FePt2B (space group Pnma) by PET-OMat-S (machine-learned potential) -> lowest optical-branch frequency at the BZ center (negative for an imaginary mode) -33.05 cm^-1
Nb2MoCr (space group Imma) by r2SCAN meta-GGA -> reflectance at 450 nm 60 %, reflectance at 550 nm 60 %, reflectance at 633 nm 60 %, reflectance at 650 nm 61 %
CsEr2Cu3Se5 (space group Cmcm) by r2SCAN shifted to the HSE06 gap -> long-wavelength limit of the optical refractive index n_∞ 2.70, optical dielectric constant 7.27, n(589 nm) 3.03, static electronic birefringence 0.111, birefringence value (Δn) at λ = 589 nm 0.184, direct absorption onset at α = 1 μm⁻¹ 2.42 eV
V2W3Si3C (space group P63/mcm) by r2SCAN meta-GGA -> reflectivity at 58.4 nm (TDDFT) 34.2 %, reflectivity at 30.4 nm (TDDFT) 0.28 %, TD-DFT optical penetration depth δ_p at λ = 58.4 nm 8.8 nm, TD-DFT optical penetration depth δ_p at λ = 30.4 nm 23.3 nm
ordered Hf0.8Zr0.2S1.8Te0.2 (space group P3m1) by vdW-DF -> density of electronic states g(E) within roughly 0.4 eV on either side of the Fermi level 0.168 states/eV per atom
Rb2Al2Sb3 (space group C2/m) by r2SCAN+rVV10 -> mean vibrational frequency 130 cm^-1, Debye temperature from the mean lattice vibrational frequency 250 K, largest phonon band gap 35 cm^-1, vibrational energy at 0 K 24.2 meV atom⁻¹, c_V(298 K) 0.283 J/(g K)
amorphous 27.8In2O3·40.3ZnO·11.1Ga2O3·20.8MgO by r2SCAN with HSE06's shift (remark: a learned potential made the glass) -> n at 633 nm 2.049
WCo2Pt (space group P4/mmm) by SevenNet-0 (machine-learned potential) -> lowest optical-branch frequency at the BZ center (negative for an imaginary mode) 61.16 cm^-1
Li3MoCl6 (space group P-31c) by r2SCAN+SOC -> magnetic anisotropy constant K -0.088 MJ/m³, magnetic anisotropy energy (MAE) -0.11 meV per magnetic atom, spin magnetization μ₀M 0.17 T
RhSnTe (space group P2_1/c) by HSE06 hybrid DFT -> calculated band-gap energy 0.51 eV
NdHg(100) [Pm-3m] grown on ZnGa2O4(100) [Fd-3m] by r2SCAN+rVV10 -> shortest distance across the interface 2.21 Å
Ni2CuGa (space group Pmmn) by r2SCAN meta-GGA -> Bader partial charge averaged over Ni sites -0.18 e, Bader partial charge averaged over Cu sites 0.00 e, Bader partial charge averaged over Ga sites 0.37 e
YCo2RuGa4 (space group R-3m) by r2SCAN meta-GGA -> EFG V_zz (Ru) -3.27 ×10²¹ V/m², η_Q(Ru) 0.18, abs(C_Q) for Ru 36.4 MHz, position of the highest-frequency peak in the ruthenium NQR spectrum 10.8 MHz
tetradymite-type Bi2Te2Se (space group R-3m), conduction-band electrons by HSE06+SOC -> thermoelectric power (TEP) at 600 K with doping of 1e+18 per cubic centimetre -81 μV/K, thermoelectric power (TEP) at 600 K with doping of 1e+19 per cubic centimetre -200 μV/K, thermoelectric power (TEP) at 600 K with doping of 1e+20 per cubic centimetre -86 μV/K
ordered Ga0.75Al0.25Sb0.5As0.5 (space group Fmm2) by WC -> cell volume per atom 25.8 Å^3/atom
Li2U4W4O25 (space group C2/c) by r2SCAN meta-GGA -> electron occupation of the 6d subshell per uranium atom 1.6, normalized first moment of the occupied U 6d projected density of states about the VBM -3.24 eV, electron occupation of the 5f subshell per uranium atom 2.5, normalized first moment of the occupied U 5f projected density of states about the VBM -1.78 eV, electron occupation of the 5d subshell per tungsten atom 3.1, normalized first moment of the occupied W 5d projected density of states about the VBM -3.96 eV
UO2(SeO3) (space group P21/m), electrons by HSE06+SOC (remark: The electrons are so heavy that they may hop rather than move in bands, which the calculation assumes) -> thermoelectric power (TEP) at 900 K with doping of 1e+18 per cubic centimetre -870 μV/K, thermoelectric power (TEP) at 900 K with doping of 1e+19 per cubic centimetre -672 μV/K, thermoelectric power (TEP) at 900 K with doping of 1e+20 per cubic centimetre -474 μV/K, thermoelectric power (TEP) at 900 K with doping of 1e+21 per cubic centimetre -275 μV/K
zinc-blende AlAs (space group F-43m), Si on Al's site next to interstitial H by r2SCAN meta-GGA -> metastable (1+/2+) defect level above the top of the valence band 0.56 eV, metastable (0/1+) defect level above the top of the valence band 0.04 eV
Y2Co2Te (space group P-6m2) by HSE06 hybrid DFT (remark: doubtful) -> K_0 78 GPa
SnMoO2 (space group P2/c) by r2SCAN+U -> electron occupation of the 5s subshell per tin atom 1.5, centre of gravity of the occupied Sn 5s states with respect to the Fermi energy -6.41 eV, electron occupation of the 5p subshell per tin atom 1.8, centre of gravity of the occupied Sn 5p states with respect to the Fermi energy -4.06 eV, electron occupation of the 4d subshell per molybdenum atom 4.1, centre of gravity of the occupied Mo 4d states with respect to the Fermi energy -3.57 eV
Sc3MnCo8 (space group R3m) by r2SCAN+SOC -> spin magnetization μ₀M 1.06 T
Y2SnTe4 (space group P-1), P-1-type ordering by PET-OMAD-S (machine-learned potential) -> ΔE_f -1.06 eV/atom
Ti2MoAl (space group P4/mmm), (110) surface, 6.8 Å film by r2SCAN+SOC -> work function Φ 4.58 eV
Y2Pd6Sb3 (space group P-62m) by r2SCAN meta-GGA -> cell volume per atom 20.6 Å^3/atom